r²SCAN+rVV10 run on CsTbZnSe3 in Cmcm (remark: 4f levels left out) finished: calculated band gap = 2.50 eV
r2SCAN meta-GGA run on SrPdSn in P-62m finished: states at the Fermi level = 0.44 per eV per atom
r²SCAN+U+rVV10 run on Na2AgMnBr5 in Cmc21 finished: mean Bader charge (Na) = 0.89 e, mean Bader charge (Ag) = 0.48 e, mean Bader charge (Mn) = 1.31 e, mean Bader charge (Br) = -0.72 e
r²SCAN+rVV10 run on Imma Zn2SnO4(100) [spinel (110)] on F-43m HoNiSb(110) finished: work of separation = 2.11 J/m², shortest distance across = 2.05 Å
r2SCAN meta-GGA run on Li4AlSbO6 in C2 finished: shear modulus = 77.8 GPa, Young's modulus = 190 GPa, Poisson ratio = 0.22, density = 4.25 g/cm³, hydrostatic bulk modulus = 112 GPa, universal anisotropy index = 1.6
HSE06 hybrid DFT run on RuIrO4 in I41md, (100) surface plane, thickness t = 9.5 Å finished: calculated band gap = 0.00 eV
r²SCAN+rVV10 run on amorphous Si0.64P0.23Al0.13O2.05 (remark: a learned potential made the glass) finished: density = 2.330 g/cm³, Young's modulus = 62.685 GPa, mean coordination of the cations = 4.035, mean bond length = 1.620 Å, formation energy = -2.805 eV/atom
r2SCAN meta-GGA run on Pd in Fm-3m, Ta substituting for Pd, 6.25% Ta finished: density of states within about 0.4 eV of the Fermi level = 1.162 states/eV per atom
PET-OMAD-S (machine-learned potential) run on GaAl5P3Bi3 in Pmm2 finished: lowest optical phonon at the zone centre (negative if imaginary) = 26.20 cm⁻¹
r2SCAN meta-GGA run on Ba2NiF6 in P-3m1 finished: formation energy = -3.56 eV/atom
r²SCAN+U run on AgCuIrO4 in Imma finished: plasma frequency = 1.70 eV, rms Fermi velocity = 2.01 ×10⁵ m/s, resistivity times mean free path = 37.5 ×10⁻¹⁶ Ω m², lowest plasma frequency = 1.25 eV, highest plasma frequency = 2.08 eV, resistivity times mean free path along best axis = 24.5 ×10⁻¹⁶ Ω m²
r2SCAN meta-GGA run on ZrFeB4 in Pbam finished: states at the Fermi level = 0.24 per eV per atom
PET-OMat-S (machine-learned potential) run on V5Cr3 in P4/mmm finished: volume = 12.6 Å³/atom
r2SCAN meta-GGA run on K3Mg2F7 in I4/mmm finished: energy above hull = 0.0 meV/atom, cohesive energy = 4.48 eV/atom, density = 2.99 g/cm³
HSE06 hybrid DFT run on PtZn2Al in P63/mmc finished: volume = 15.6 Å³/atom
r2SCAN meta-GGA run on TaCoAl5 in P4/mmm finished: quadrupole coupling size (Co) = 29.9 MHz, highest NQR line (Co) = 6.40 MHz